DFT results

Within r2SCAN+D4, SrMgO2 (#152) is found to have a unit cell volume of 182.4 Å³ and a number of formula units Z of 3. ZrTiS6 (#6) was studied in PET-OMAD-S+D3(BJ) (machine-learned potential), where its unit cell volume equals 143.2 Å³ and its number of formula units Z equals 1. ordered Sn0.5Ge0.5 (#216) was studied in LAK, where its unit cell volume (8 atoms) equals 244.9 Å³. Within DFT (PBEsol), CSiO4 (P-6m2) is found to have a unit cell volume (Z = 2) of 160.5 Å³. Within vdW-DF2, Bi2Mo3O12 (#14) (remark: it relaxed far from the starting structure) is found to have a unit cell volume of 1074 Å³ and a number of formula units Z of 4. Within DFT (PBEsol), NbCo5 (#189) is found to have a unit cell volume of 67.42 Å³ and a number of formula units Z of 1. Within PET-MAD-S 1.6 (machine-learned potential), Au8Zn2Tl (#12) (remark: doubtful: it relaxed to a cell whose proportions differ from the given one's by over 8%) is found to have a unit cell volume of 403.8 Å³, a number of atoms in the cell of 22 and a volume per atom of 18.36 Å³. Within MACE-MPA-0 (machine-learned potential), YOs2Ge2 (I4/mmm) is found to have a unit cell volume of 181.8 Å³ and a number of atoms in the cell of 10. MnPtCoAl (F-43m) was studied in DFT (r2SCAN), where its unit cell volume (16 atoms) equals 211.6 Å³. Zr35N36 (#187) was studied in DFT (r2SCAN), where its unit cell volume equals 867.6 Å³, its number of atoms in the cell equals 71 and its volume per atom equals 12.22 Å³. Ag3Cu3Sn2 (Pm) was studied in PET-OMat-S (machine-learned potential), where its unit cell volume (Z = 1) equals 136.1 Å³. Within Vashishta (force field), SiO2 (I-4) is found to have a unit cell volume (Z = 8) of 367.3 Å³. Within DFT (PBEsol), LiSbZr2O6 (C2/m) is found to have a unit cell volume of 647.6 Å³, a number of atoms in the cell of 40 and a volume per atom of 16.19 Å³. Within MACE-MPA-0 (machine-learned potential), SrCa3As2H2 (#69) is found to have a unit cell volume of 737.1 Å³, a number of formula units Z of 4 and a volume per atom of 23.03 Å³. Within PBEsol+D3, Rb3Cl2Br (#164) is found to have a unit cell volume of 221.0 Å³ and a number of formula units Z of 1. InAlCl6 (C2) was studied in rVV10, where its unit cell volume equals 395.4 Å³ and its number of atoms in the cell equals 16.